Computed values

| Formula | Symmetry | Method | Remark | Result |
|---|---|---|---|---|
| PbCdSe2 | P4/nmm | PBEsol | - | volume of the conventional unit cell 204.3 Å³; number of atoms in the cell 8 |
| Ge₇Si₂C₃ | Cm | MACE-MPA-0 (machine-learned potential) | - | volume of the conventional unit cell (24 atoms) 391.0 Å³; volume per atom 16.29 Å³ |
| YMgPtCu | F-43m | r2SCAN | - | volume of the conventional unit cell (Z = 4) 295.2 Å³ |
| Sr₄NiPtCu₂P₄ | Imm2 | r2SCAN | - | volume of the conventional unit cell (24 atoms) 498.7 Å³; volume per atom 20.78 Å³ |
| La2ScYO6 | P21/c | r2SCAN | - | volume of the conventional unit cell (Z = 2) 285.9 Å³ |
| AgPb2Br5 | C2/c | PET-OMat-S (machine-learned potential) | - | volume of the conventional unit cell 986.4 Å³; number of formula units Z 4 |
| Nb₃WCo₂Ge₃ | Amm2 | HSE06 | doubtful | volume of the conventional unit cell (Z = 2) 272.4 Å³ |
| InGa₅Al₂P₆Sb₂ | Pm | PBEsol | - | volume of the conventional unit cell 364.2 Å³; number of atoms in the cell 16; volume per atom 22.76 Å³ |
| LuO₂ | C2/m | r2SCAN | - | volume of the conventional unit cell 146.5 Å³; number of formula units Z 4 |
| FeNi₂Zn | Cmmm | r2SCAN | - | volume of the conventional unit cell (Z = 2) 92.24 Å³ |
| KNaTl2Cl4 | P2/m | mBEEF | - | volume of the conventional unit cell 245.8 Å³; number of formula units Z 1 |
| Sr3Ag11 | Immm | PBEsol | - | volume of the conventional unit cell 612.1 Å³; number of atoms in the cell 28 |
| CaAl2O4 | P21/m | MS1 | - | volume of the conventional unit cell (14 atoms) 146.8 Å³; volume per atom 10.49 Å³ |
| Tl₅I₄Br | Immm | r2SCAN+rVV10 | - | volume of the conventional unit cell 814.6 Å³; number of formula units Z 2; volume per atom 40.73 Å³ |
| Ni₂Zn | Immm | MACE-MPA-0 (machine-learned potential) | - | volume of the conventional unit cell (Z = 2) 70.04 Å³ |
| CdIn2GeSbAs3 | Cm | r2SCAN | - | volume of the conventional unit cell 454.7 Å³; number of formula units Z 2 |